According to DFT-r2SCAN, tetragonal GeSc2Se2Te2 (#119) has a volume of the conventional unit cell of 366.9 Å³ and a number of formula units Z of 2.

At the r2SCAN+D3(BJ) level, Te (C2) shows a volume of the conventional unit cell (6 atoms) of 205.1 Å³.

At the MACE-MPA-0 (machine-learned potential) level, CuAl2-type Ta2Ni (I4/mcm) shows a volume of the conventional unit cell of 188.9 Å³ and a number of atoms in the cell of 12.

According to DFT-r2SCAN, monoclinic Al2Au4Y3 (#12) has a volume of the conventional unit cell of 380.9 Å³ and a number of formula units Z of 2.